At the r2SCAN level, intermetallic SrMg₃Al (space group #11) shows a shear modulus G of 21.3 GPa, a Young's modulus of elasticity of 52.7 GPa, a lateral contraction ratio ν of 0.24, a volumetric mass density of 2.28 g cm⁻³, a bulk modulus (K) of 33.2 GPa and an elastic anisotropy index Aᵁ of 0.73.

According to r2SCAN+rVV10, C₃H₉Li₂NO₇S (space group #2) has a shear modulus G of 11.3 GPa, a Young's modulus of elasticity of 29.5 GPa, a lateral contraction ratio ν of 0.31, a volumetric mass density of 1.80 g cm⁻³, a bulk modulus (K) of 23.0 GPa and an elastic anisotropy index Aᵁ of 1.9.

According to r2SCAN, hafnium nitride (Hf₅N₂) (space group #15) has a shear modulus G of 88.0 GPa, a Young's modulus of elasticity of 226 GPa, a lateral contraction ratio ν of 0.28, a volumetric mass density of 13.3 g cm⁻³, a bulk modulus (K) of 174 GPa and an elastic anisotropy index Aᵁ of 0.64.

According to r2SCAN, YIr2P2 (space group P4/nmm) has a shear modulus G of 72.8 GPa, a Young's modulus of elasticity of 195 GPa, a lateral contraction ratio ν of 0.34, a volumetric mass density of 11.1 g cm⁻³, a bulk modulus (K) of 201 GPa and an elastic anisotropy index Aᵁ of 0.50.

At the r2SCAN level, intermetallic Fe₃Ni (space group #123) shows a shear modulus G of 82 GPa and a Young's modulus of elasticity of 214 GPa.

According to r2SCAN, Heusler ScAu₂Al has a shear modulus G of 22.4 GPa and a Young's modulus of elasticity of 63.5 GPa.

According to r2SCAN+rVV10, C₈H₅F (space group #4) has a shear modulus G of 4.0 GPa, a Young's modulus of elasticity of 10.7 GPa, a lateral contraction ratio ν of 0.33, a volumetric mass density of 1.40 g cm⁻³, a bulk modulus (K) of 10.0 GPa and an elastic anisotropy index Aᵁ of 2.5.

At the r2SCAN level, Ca₃SeS₂ (space group #164) shows a shear modulus G of 40.6 GPa, a Young's modulus of elasticity of 98.8 GPa, a lateral contraction ratio ν of 0.22, a volumetric mass density of 3.03 g cm⁻³, a bulk modulus (K) of 58.0 GPa and an elastic anisotropy index Aᵁ of 0.25.